First-principles data

- orthorhombic CeTaC2 (space group Pnma): r2SCAN unit cell volume 229.0 Å³, number of formula units Z 4
- antigorite m = 17 (Mg48Si34O85(OH)62): PBE0 volume of the unit cell 2951 Å³, number of formula units Z 1
- tetragonal KTaN2 (space group I-42d): r²SCANh unit cell volume (16 atoms) 292.2 Å³
- tetragonal Zn4HgSeTe4 (space group I-4): MACE-MPA-0 (machine-learned potential) unit cell volume 595.0 Å³, number of formula units Z 2, volume per atom 29.75 Å³
- ScMo2Al4 (space group I4/mmm): PET-OMAD-S (machine-learned potential) unit cell volume (14 atoms) 228.0 Å³
- cubic Hf3N4 (space group I-43d): PET-OMat-S (machine-learned potential) cell volume V 302.8 Å³, number of formula units Z 4, volume per atom 10.81 Å³
- delta-GaSe (space group P6_3mc): PET-OMAD-S+D3(BJ) (machine-learned potential) cell volume V 366.3 Å³, number of formula units Z 8
- tetragonal IrAl5 (space group I4/mcm): r2SCAN unit cell volume (24 atoms) 398.4 Å³
- cubic Cs3SO4Br (space group P-43m): MS2 volume of the conventional unit cell (Z = 1) 278.7 Å³
- hexagonal Mo4CrAlN2 (space group P-6m2): MACE-MPA-0 (machine-learned potential) (remark: doubtful: it relaxed to a cell whose proportions differ from the given one's by over 8%) unit cell volume (8 atoms) 101.2 Å³, volume per atom 12.65 Å³
- rhombohedral NaScS2 (space group R-3m): SevenNet-l3i5 (machine-learned potential) volume of the unit cell (hexagonal axes) 245.0 Å³, number of atoms in the cell 12
- monoclinic VSn2PtS8 (space group Cm): rVV10 unit cell volume 518.1 Å³, number of formula units Z 2
- Ti2In2P (space group R-3m): PET-OMAD-S (machine-learned potential) conventional cell volume (hexagonal axes) 290.6 Å³, number of atoms in the cell 15
- orthorhombic Hf2TaIr5 (space group Pbam): PBEsol volume of the conventional unit cell 253.9 Å³, number of formula units Z 2
- 9R-BaMnO3: r²SCAN+rVV10 cell volume (hexagonal axes) 572.0 Å³, number of formula units Z 9, volume per atom 12.71 Å³
- trigonal RbLiCdO2 (space group P3m1): MACE-MPA-0 (machine-learned potential) unit cell volume (Z = 1) 81.34 Å³